Calculated properties

When CdAl4As4S (R3m, rhombohedral) is calculated with r2SCAN meta-GGA, the unit cell volume (hexagonal axes, 30 atoms) is 697.2 Å³ and the volume per atom is 23.24 Å³.
When Pb2Sn2MgCdTe6 (C2, monoclinic) is calculated with GGA-PBEsol, the unit cell volume is 725.0 Å³, the number of formula units Z is 2 and the volume per atom is 30.21 Å³.
We ran MACE-MPA-0 (machine-learned potential) on Pb3PtS7Te (R3m, rhombohedral) and found that its cell volume (hexagonal axes) is 1011 Å³ and its number of formula units Z is 3.
When Ag4CuI4Br (P21) is calculated with r²SCAN+rVV10, the volume of the unit cell is 636.4 Å³ and the number of formula units Z is 2.
We ran r2SCAN meta-GGA on CsRu(PO4)2 (C2/m, monoclinic) and found that its unit cell volume (24 atoms) is 372.2 Å³.
When Rb2PdH2 (I4/mmm, tetragonal) is calculated with r2SCAN meta-GGA, the cell volume V (Z = 2) is 236.7 Å³.
We ran r2SCAN meta-GGA on NiCu3Al4 (Cmmm, orthorhombic) and found that its unit-cell volume (16 atoms) is 200.6 Å³ and its volume per atom is 12.54 Å³.
We ran OFR2 on Hf5Si (R32) and found that its volume of the conventional unit cell (hexagonal axes) is 362.1 Å³ and its number of formula units Z is 3.
We ran rVV10 on Bi2In2Te5S (Pm, monoclinic) and found that its volume of the unit cell is 326.9 Å³ and its number of formula units Z is 1.
We ran r²SCAN+rVV10 on C15H11FO (P-1, triclinic) and found that its unit cell volume is 531.4 Å³ and its number of formula units Z is 2.
When Zn3S2Se (Cmc21) is calculated with HSE06 hybrid DFT, the cell volume V (Z = 4) is 503.8 Å³.
When CoCu (P-6m2) is calculated with GGA-PBE, the volume of the conventional unit cell is 23.04 Å³ and the number of atoms in the cell is 2.
We ran GGA-PBE on fluorite-type PtIn2 and found that its cell volume (12 atoms) is 272.0 Å³.
We ran r2SCAN meta-GGA on SiAsH (P3m1, trigonal) and found that its volume of the conventional unit cell is 61.77 Å³, its number of formula units Z is 1 and its volume per atom is 20.59 Å³.
When caesium dichlorobromide (P63/mmc, hexagonal) is calculated with HSE06+D3, the conventional cell volume (8 atoms) is 254.2 Å³.
We ran r2SCAN meta-GGA on LaYTl2Te3S (Pm) and found that its cell volume is 279.1 Å³ and its number of formula units Z is 1.
We ran PET-MAD-S 1.6+D3(BJ) (machine-learned potential) on Cu2CdGeTe4 (Fmm2) and found that its cell volume V is 900.2 Å³ and its number of atoms in the cell is 32.
We ran r²SCAN+D3(BJ)+SOC on BaCaCu2Ga2 (P-3m1, trigonal) and found that its conventional cell volume (6 atoms) is 135.3 Å³.
We ran r2SCAN meta-GGA on ReCoOs2 (Pmmn, orthorhombic) and found that its unit cell volume (Z = 2) is 106.2 Å³.
We ran PET-OMat-S (machine-learned potential) on Ti2PtCo (P4/mmm, tetragonal) and found that its cell volume V is 58.38 Å³, its number of formula units Z is 1 and its volume per atom is 14.60 Å³.
When NbCo2Ge (Fm-3m, cubic) is calculated with r2SCAN meta-GGA, the cell volume (Z = 4) is 209.3 Å³.
We ran rMS-RPBEl on Fe2GaB2 (Cmmm, orthorhombic) and found that its volume of the conventional unit cell (Z = 2) is 92.56 Å³.
We ran GGA-PBEsol on Cd2Sn2BiSb3 (C2) and found that its unit-cell volume (16 atoms) is 559.7 Å³ and its volume per atom is 34.98 Å³.
When InCuS (R-3m, rhombohedral) is calculated with MACE-MPA-0 (machine-learned potential), the cell volume (hexagonal axes, Z = 12) is 915.6 Å³.